HISS+SOC predicts that TaNi6Cd [P4/mmm] (at the lattice parameters of TaNi6In) has a computed E_gap of 0.0 eV.